Computed values

Compound; Space group; Method; Result
SrCa₂Au₆; Immm, no. 71; r2SCAN; "energy above the ground-state hull 68 meV/atom; cohesive energy (E_coh) 3.65 eV per atom; electronic density of states at the Fermi level N(EF) 0.29 per eV per atom; bare Sommerfeld coefficient 6.21 mJ/(mol K²); ρ_calc 10.51 g/cc; formation energy with SOC -0.692 eV per atom"
YCo₄Sn₁₂; Im-3, no. 204; r2SCAN; "energy above the ground-state hull 140 meV/atom; cohesive energy (E_coh) 3.63 eV per atom; electronic density of states at the Fermi level N(EF) 0.53 per eV per atom; bare Sommerfeld coefficient 21.1 mJ/(mol K²); ρ_calc 7.56 g/cc; formation energy with SOC 0.028 eV per atom"
Ca₃YZn₄; P4/mmm, no. 123; r2SCAN; "energy above the ground-state hull 25 meV/atom; cohesive energy (E_coh) 2.30 eV per atom; electronic density of states at the Fermi level N(EF) 0.60 per eV per atom; bare Sommerfeld coefficient 11.36 mJ/(mol K²); ρ_calc 4.08 g/cc"
RuRhSb6; C2/m; r2SCAN+rVV10; "energy above the ground-state hull 34 meV/atom; cohesive energy (E_coh) 3.96 eV per atom; electronic density of states at the Fermi level N(EF) 0.43 per eV per atom; bare Sommerfeld coefficient 8.16 mJ/(mol K²); ρ_calc 7.77 g/cc; formation energy with SOC -0.293 eV per atom"
Zr₂FeAl₃; P6₃/mmc, no. 194; r2SCAN; "energy above the ground-state hull 0.0 meV/atom; cohesive energy (E_coh) 4.98 eV per atom; electronic density of states at the Fermi level N(EF) 0.59 per eV per atom; bare Sommerfeld coefficient 8.34 mJ/(mol K²); ρ_calc 5.20 g/cc"
YAg₆Al₆; Immm, no. 71; r2SCAN; "energy above the ground-state hull 23 meV/atom; cohesive energy (E_coh) 3.48 eV per atom; electronic density of states at the Fermi level N(EF) 0.25 per eV per atom; bare Sommerfeld coefficient 7.5 mJ/(mol K²); ρ_calc 6.50 g/cc"
VCr₂Si₆; C222, no. 21; r2SCAN; "energy above the ground-state hull 25 meV/atom; cohesive energy (E_coh) 4.71 eV per atom; electronic density of states at the Fermi level N(EF) 0.25 per eV per atom; bare Sommerfeld coefficient 5.22 mJ/(mol K²); ρ_calc 5.01 g/cc"
NiAuAs2; P-3m1; r2SCAN; "energy above the ground-state hull 129 meV/atom; cohesive energy (E_coh) 3.54 eV per atom; electronic density of states at the Fermi level N(EF) 0.38 per eV per atom; bare Sommerfeld coefficient 3.56 mJ/(mol K²); ρ_calc 9.89 g/cc; formation energy with SOC -0.081 eV per atom"
MgVRh₂; P4/mmm, no. 123; r2SCAN; "energy above the ground-state hull 12 meV/atom; cohesive energy (E_coh) 4.83 eV per atom; electronic density of states at the Fermi level N(EF) 0.58 per eV per atom; bare Sommerfeld coefficient 5.44 mJ/(mol K²); ρ_calc 8.24 g/cc"
NbCoRhCu; F-43m; r2SCAN; "energy above the ground-state hull 65 meV/atom; cohesive energy (E_coh) 5.29 eV per atom; electronic density of states at the Fermi level N(EF) 0.35 per eV per atom; bare Sommerfeld coefficient 3.32 mJ/(mol K²); ρ_calc 9.77 g/cc"
TaCoIrZn; F-43m; r2SCAN; "energy above the ground-state hull 0.0 meV/atom; cohesive energy (E_coh) 5.77 eV per atom; electronic density of states at the Fermi level N(EF) 0.31 per eV per atom; bare Sommerfeld coefficient 2.88 mJ/(mol K²); ρ_calc 14.65 g/cc; formation energy with SOC -0.449 eV per atom"
BiCuTeO6; Pc; r2SCAN; "energy above the ground-state hull 99 meV/atom; cohesive energy (E_coh) 3.76 eV per atom; electronic density of states at the Fermi level N(EF) 0.09 per eV per atom; bare Sommerfeld coefficient 1.89 mJ/(mol K²); ρ_calc 7.35 g/cc; formation energy with SOC -0.867 eV per atom"
Sn₃Ge₂Te₆; R-3m, no. 166; r2SCAN+rVV10; "energy above the ground-state hull 24 meV/atom; cohesive energy (E_coh) 3.21 eV per atom; electronic density of states at the Fermi level N(EF) 0.46 per eV per atom; bare Sommerfeld coefficient 12.0 mJ/(mol K²); ρ_calc 6.38 g/cc; formation energy with SOC -0.160 eV per atom"
Au₅Sn₂Ge₂; C2/m, no. 12; r2SCAN; "energy above the ground-state hull 86 meV/atom; cohesive energy (E_coh) 3.46 eV per atom; electronic density of states at the Fermi level N(EF) 0.32 per eV per atom; bare Sommerfeld coefficient 6.75 mJ/(mol K²); ρ_calc 11.54 g/cc; formation energy with SOC 0.023 eV per atom"
CrCoNi₁₄; Amm2, no. 38; r2SCAN; "energy above the ground-state hull 49 meV/atom; cohesive energy (E_coh) 4.54 eV per atom; electronic density of states at the Fermi level N(EF) 1.13 per eV per atom; bare Sommerfeld coefficient 42.7 mJ/(mol K²); ρ_calc 9.04 g/cc"
GdCuPb; P6₃/mmc, no. 194; r2SCAN; "energy above the ground-state hull 69 meV/atom; cohesive energy (E_coh) 4.00 eV per atom; electronic density of states at the Fermi level N(EF) 0.20 per eV per atom; bare Sommerfeld coefficient 1.44 mJ/(mol K²); ρ_calc 10.29 g/cc; formation energy with SOC -0.443 eV per atom"
HfCu₃Si₂; C2/m, no. 12; r2SCAN; "energy above the ground-state hull 43 meV/atom; cohesive energy (E_coh) 4.89 eV per atom; electronic density of states at the Fermi level N(EF) 0.24 per eV per atom; bare Sommerfeld coefficient 3.30 mJ/(mol K²); ρ_calc 8.52 g/cc; formation energy with SOC -0.322 eV per atom"
Sc₂Ru₁₂P₇; P-6, no. 174; r2SCAN; "energy above the ground-state hull 0.0 meV/atom; cohesive energy (E_coh) 5.90 eV per atom; electronic density of states at the Fermi level N(EF) 0.48 per eV per atom; bare Sommerfeld coefficient 23.5 mJ/(mol K²); ρ_calc 8.68 g/cc"
ZrCoAl₂; Pnma, no. 62; r2SCAN; "energy above the ground-state hull 40 meV/atom; cohesive energy (E_coh) 4.92 eV per atom; electronic density of states at the Fermi level N(EF) 0.53 per eV per atom; bare Sommerfeld coefficient 4.96 mJ/(mol K²); ρ_calc 5.44 g/cc"
La₂Ga₂Sn; P4/mbm, no. 127; r2SCAN; "energy above the ground-state hull 99 meV/atom; cohesive energy (E_coh) 4.12 eV per atom; electronic density of states at the Fermi level N(EF) 0.39 per eV per atom; bare Sommerfeld coefficient 4.60 mJ/(mol K²); ρ_calc 6.74 g/cc; formation energy with SOC -0.761 eV per atom"
V₂Mo₁₃; P-1, no. 2; r2SCAN; "energy above the ground-state hull 1 meV/atom; cohesive energy (E_coh) 5.56 eV per atom; electronic density of states at the Fermi level N(EF) 0.47 per eV per atom; bare Sommerfeld coefficient 16.5 mJ/(mol K²); ρ_calc 9.76 g/cc"
Zr4PN2S; P-6m2; r2SCAN; "energy above the ground-state hull 96 meV/atom; cohesive energy (E_coh) 6.57 eV per atom; electronic density of states at the Fermi level N(EF) 0.40 per eV per atom; bare Sommerfeld coefficient 7.44 mJ/(mol K²); ρ_calc 6.28 g/cc"
Ba₂AgAuP₂; P-6m2, no. 187; r2SCAN+rVV10; "energy above the ground-state hull 1 meV/atom; cohesive energy (E_coh) 4.05 eV per atom; electronic density of states at the Fermi level N(EF) 0.018 per eV per atom; bare Sommerfeld coefficient 0.24 mJ/(mol K²); ρ_calc 6.95 g/cc; formation energy with SOC -0.967 eV per atom"
Y5Cu2Sb; I4/mcm; r2SCAN; "energy above the ground-state hull 1 meV/atom; cohesive energy (E_coh) 4.35 eV per atom; electronic density of states at the Fermi level N(EF) 0.88 per eV per atom; bare Sommerfeld coefficient 16.64 mJ/(mol K²); ρ_calc 5.70 g/cc; formation energy with SOC -0.487 eV per atom"